melt-quenched amorphous gallium indium tin oxide (In/(Ga+In+Sn) = 0.27, Sn/(Ga+In+Sn) = 0.23) | r²SCAN+rVV10 (remark: a learned potential made the glass; this method failed its lab check; its conductivities tend to be low) | Allen-Feldman thermal conductivity (100 K) 0.451 W/(m K) | Allen-Feldman thermal conductivity (150 K) 0.603 W/(m K) | Allen-Feldman thermal conductivity (200 K) 0.709 W/(m K) | Allen-Feldman thermal conductivity (250 K) 0.783 W/(m K) | Allen-Feldman thermal conductivity (400 K) 0.900 W/(m K) | Allen-Feldman thermal conductivity (500 K) 0.935 W/(m K)
melt-quenched amorphous Te$_{0.54}$Ge$_{0.23}$Sb$_{0.23}$ | r²SCAN+rVV10 (remark: a learned potential made the glass) | electronic dielectric constant 20.4 | static dielectric constant 40.7
Ni2 Pt5 [I4/mmm], +0.5% strain applied along the [110] axis | PBEsol | lattice constant a 2.743 Å | lattice constant c 25.61 Å | density 18.84 g/cm³ | mean distance to the nearest neighbour 2.597 Å | shortest distance from Pt to its first shell of neighbours 2.575 Å | longest distance from Pt to its first shell of neighbours 3.123 Å
N5 P1 Si2 Zn1 [Cmc2$_1$], temperature: 300, grain: 20 | r2SCAN | mean lattice thermal conductivity with one isotope of each element at 300 K by the Boltzmann equation in r2SCAN 45.96 W/(m K) | share of the heat-carrying phonons' scattering that is by four-phonon collisions at 300 K by the Boltzmann equation in r2SCAN 2.7 % | free path beyond which half of the heat is carried at 300 K by the Boltzmann equation in r2SCAN 205.1 nm